DFT results

r²SCAN shifted to the HSE06 gap gives Na3AsSO3·7H2O (P21) a long-wavelength index of refraction of 1.56, a high-frequency dielectric constant of 2.44, a real refractive index (589 nm) of 1.58, a Δn(λ → ∞) of 0.055, a Δn at 589 nm of 0.061 and an Abbe's number of 45.
r²SCAN shifted to the HSE06 gap predicts that Ba3AgSbO6 (R-3c) has a long-wavelength index of refraction of 1.96, a high-frequency dielectric constant of 3.84, a real refractive index (589 nm) of 2.00, a Δn(λ → ∞) of 0.041, a Δn at 589 nm of 0.048 and an Abbe's number of 34.
r²SCAN+rVV10 shifted to the HSE06 gap predicts that Nb3SeBr3Cl4 (P3m1) has a long-wavelength index of refraction of 2.58, a high-frequency dielectric constant of 6.64, a real refractive index (589 nm) of 2.44, a Δn(λ → ∞) of 0.398, a Δn at 589 nm of 0.152 and a direct absorption onset at α = 1 μm⁻¹ of 1.67 eV.
r²SCAN shifted to the HSE06 gap gives the gadolinium niobium oxide Gd3NbO7 (Pc) a long-wavelength index of refraction of 2.06, a high-frequency dielectric constant of 4.26, a real refractive index (589 nm) of 2.11, a Δn(λ → ∞) of 0.087, a Δn at 589 nm of 0.095 and an Abbe's number of 34.
r²SCAN+rVV10 shifted to the HSE06 gap predicts that the cesium calcium vanadium sulfide CsCaVS4 (P2_1/m) has a long-wavelength index of refraction of 2.31, a high-frequency dielectric constant of 5.33, a real refractive index (589 nm) of 2.54, a Δn(λ → ∞) of 0.076, a Δn at 589 nm of 0.120 and a direct absorption onset at α = 1 μm⁻¹ of 2.72 eV.
r²SCAN+rVV10 shifted to the HSE06 gap gives AuHI (Fmmm) a long-wavelength index of refraction of 2.58, a high-frequency dielectric constant of 6.66, a real refractive index (589 nm) of 2.84, a Δn(λ → ∞) of 0.814, a Δn at 589 nm of 1.100 and a direct absorption onset at α = 1 μm⁻¹ of 3.02 eV.
r²SCAN shifted to the HSE06 gap gives the potassium actinium bismuth oxide K3Ac2BiO6 (C2/m) a long-wavelength index of refraction of 1.98, a high-frequency dielectric constant of 3.92, a real refractive index (589 nm) of 2.04, a Δn(λ → ∞) of 0.121, a Δn at 589 nm of 0.135 and an Abbe's number of 23.
r²SCAN+rVV10 shifted to the HSE06 gap gives TlLaZnSe3 (Cmcm) a long-wavelength index of refraction of 2.61, a high-frequency dielectric constant of 6.84, a real refractive index (589 nm) of 2.84, a Δn(λ → ∞) of 0.102, a Δn at 589 nm of 0.119 and a direct absorption onset at α = 1 μm⁻¹ of 2.65 eV.
r²SCAN+U shifted to the HSE06 gap gives BaVSi2O7 (Cmcm) a long-wavelength index of refraction of 1.73, a high-frequency dielectric constant of 2.99, a real refractive index (589 nm) of 1.75, a Δn(λ → ∞) of 0.118, a Δn at 589 nm of 0.125 and an Abbe's number of 56. Measurements on BaVSi2O7 (suzukiite) find a refractive index of 1.739 (at 589 nm, single value).
r²SCAN+U shifted to the HSE06 gap predicts that MnB2O4 (C2/c) has a long-wavelength index of refraction of 1.75, a high-frequency dielectric constant of 3.06, a real refractive index (589 nm) of 1.77, a Δn(λ → ∞) of 0.025, a Δn at 589 nm of 0.027 and an Abbe's number of 73.
r²SCAN shifted to the HSE06 gap gives calcium carbonate (P2_1) a long-wavelength index of refraction of 1.64, a high-frequency dielectric constant of 2.67, a real refractive index (589 nm) of 1.65, a Δn(λ → ∞) of 0.174, a Δn at 589 nm of 0.182 and an Abbe's number of 66. When CaCO3 (calcite) is measured, the refractive index is 1.658 (at 589 nm, one index of a birefringent crystal). When CaCO3 (calcite, R-3c) is measured, the electronic permittivity is 2.182 (along c, extrapolated from visible refractive index, refractive index dispersion) and the size of the birefringence is 0.17 (at 589 nm).
r²SCAN+rVV10 shifted to the HSE06 gap predicts that C21H13NOS2 (P-1) has a long-wavelength index of refraction of 2.04, a high-frequency dielectric constant of 4.14, a real refractive index (589 nm) of 2.32, a Δn(λ → ∞) of 0.630, a Δn at 589 nm of 0.981 and a direct absorption onset at α = 1 μm⁻¹ of 2.36 eV.
r²SCAN shifted to the HSE06 gap gives half-Heusler TaCoSn (F-43m) a long-wavelength index of refraction of 4.32, a high-frequency dielectric constant of 18.7, a real refractive index (589 nm) of 6.06, a direct absorption onset at α = 1 μm⁻¹ of 1.97 eV, a computed absorption onset energy minus bandgap of 0.45 eV and a direct absorption onset at α = 10 μm⁻¹ of 2.14 eV.
r²SCAN+rVV10 shifted to the HSE06 gap gives the cesium zinc sulfide Cs2Zn3S4 (Ibam) a long-wavelength index of refraction of 2.13, a high-frequency dielectric constant of 4.53, a real refractive index (589 nm) of 2.20, a Δn(λ → ∞) of 0.057, a Δn at 589 nm of 0.065 and an Abbe's number of 22.